DFT results

r2SCAN predicts that a He interstitial (He_i) in Ca-Ni-Al compound CaNi7Al8 (space group R3m) has a change in total magnetization of the cell upon insertion of one He atom of 0.00 μ_B.